- AlIn5P4Sb2 (space group P3m1, trigonal): GGA-PBEsol minimum optical phonon frequency ω_min at the Γ point (imaginary modes negative) 24.38 1/cm